With GGA-PBEsol, we obtain for SmAuGe [Cmc21] a cell volume (Z = 4) of 262.5 Å³. Calculations on TiFePt$_2$Ni$_4$ [Pmmm] with PET-OMat-S (machine-learned potential) yield a unit-cell volume of 101.6 Å³ and a number of atoms in the cell of 8. Calculations on Li$_2$Sr$_9$Zn$_4$O$_{14}$ [C2/m] with HSE06 hybrid DFT yield a volume of the conventional unit cell of 887.4 Å³ and a number of formula units Z of 2. With r²SCAN+rVV10, we obtain for TeSeO$_4$ [Ima2] a conventional cell volume (Z = 4) of 363.8 Å³. With PET-OMAD-S (machine-learned potential), we obtain for chalcopyrite CdGeAs$_2$ a unit cell volume of 400.3 Å³, a number of formula units Z of 4 and a volume per atom of 25.02 Å³. Calculations on AcMg2Si2 [P4/mmm] with r2SCAN meta-GGA yield a unit cell volume (5 atoms) of 114.8 Å³ and a volume per atom of 22.96 Å³. Calculations on RbFeTe$_2$ [C2/m] with r²SCAN+rVV10 yield a unit cell volume (16 atoms) of 549.3 Å³ and a volume per atom of 34.33 Å³. With r²SCAN+D3(BJ)-ATM, we obtain for Mg$_2$Y$_6$Ga$_3$Si [I4mm] a unit cell volume of 566.7 Å³ and a number of atoms in the cell of 24. Calculations on CaCo$_2$AsP [I4mm] with r2SCAN meta-GGA yield a unit cell volume (Z = 2) of 151.4 Å³. With MACE-MPA-0 (machine-learned potential), we obtain for ZnCuSn$_2$O$_6$ [R3] a cell volume (hexagonal axes) of 355.1 Å³, a number of atoms in the cell of 30 and a volume per atom of 11.84 Å³. Calculations on ScZrS$_3$ [P-6c2] with r2SCAN meta-GGA yield a unit cell volume (Z = 2) of 219.8 Å³. With GGA-PBEsol, we obtain for D022 TiAl$_3$ a cell volume V (Z = 2) of 124.6 Å³. Calculations on HfTa$_2$C$_3$ [P-3m1] with MACE-MPA-0 (machine-learned potential) yield a unit cell volume of 69.16 Å³ and a number of atoms in the cell of 6. With MACE-MPA-0+D3(BJ) (machine-learned potential), we obtain for CaAgPO4 [Cmcm] a cell volume of 364.1 Å³, a number of atoms in the cell of 28 and a volume per atom of 13.00 Å³. Calculations on KMgLaWO$_6$ [F-43m] with PET-OMAD-S+D3(BJ) (machine-learned potential) yield a volume of the unit cell (Z = 4) of 486.1 Å³ and a volume per atom of 12.15 Å³. Calculations on NiHfSe$_2$ [P3m1] with r2SCAN meta-GGA yield a cell volume V of 89.92 Å³ and a number of atoms in the cell of 4. Calculations on NbP$_2$ [C2/m] with GGA-PBEsol yield a cell volume V of 187.4 Å³ and a number of formula units Z of 4. With vdW-DF3-opt1, we obtain for RuAuZn$_2$ [P4/mmm] a volume of the conventional unit cell of 56.69 Å³ and a number of formula units Z of 1. Calculations on SrIr$_2$BeB [P4/mmm] with r2SCAN meta-GGA yield a cell volume V of 171.7 Å³ and a number of atoms in the cell of 10. Calculations on CsOsTeO$_6$ [P-4m2] with r²SCAN+rVV10 yield a unit cell volume of 525.6 Å³ and a number of formula units Z of 4. Calculations on MnFe$_3$ [Pm-3m] with r2SCAN meta-GGA yield a unit cell volume of 51.19 Å³ and a number of atoms in the cell of 4. Calculations on MgPt$_6$Zn [Fm-3m] with HSE06 hybrid DFT yield a unit cell volume of 476.1 Å³ and a number of atoms in the cell of 32. With r2SCAN meta-GGA, we obtain for Rb4NiO3 [R3] a volume of the conventional unit cell (hexagonal axes, 24 atoms) of 541.4 Å³. Calculations on LaAlPAs [Cm] with PET-OMat-S+D3(BJ) (machine-learned potential) yield a volume of the unit cell of 402.7 Å³, a number of formula units Z of 4 and a volume per atom of 25.17 Å³.